{"compound": "Ir4GeSi3", "space_group": "Pmc21", "method": "PBEsol", "cell volume V [Å³]": 229.9, "number of formula units Z": 2, "volume per atom [Å³]": 14.37}
{"compound": "Al2ErSi2", "space_group": "#164", "method": "PBEsol", "cell volume V [Å³]": 96.40, "number of atoms in the cell": 5, "volume per atom [Å³]": 19.28}
{"compound": "monocalcium aluminate", "space_group": "#11", "method": "PBEsol", "cell volume V [Å³]": 144.9, "number of atoms in the cell": 14}
{"compound": "VTaC", "space_group": "#156", "method": "r2SCAN", "cell volume V (3 atoms) [Å³]": 37.20, "volume per atom [Å³]": 12.40}
{"compound": "BAlPSb", "space_group": "#160", "method": "PBEsol", "cell volume V (hexagonal axes, Z = 3) [Å³]": 231.8, "volume per atom [Å³]": 19.31}
{"compound": "Al2PAs", "space_group": "#156", "method": "PBE+D3(BJ)", "cell volume V [Å³]": 86.09, "number of atoms in the cell": 4, "volume per atom [Å³]": 21.52}
{"compound": "InLuCl6", "space_group": "#12", "method": "r2SCAN+D3(BJ)", "cell volume V [Å³]": 879.2, "number of formula units Z": 4, "volume per atom [Å³]": 27.47}
{"compound": "Ge7Si5", "space_group": "#6", "method": "GFN1-xTB (tight binding)", "cell volume V [Å³]": 279.1, "number of formula units Z": 1}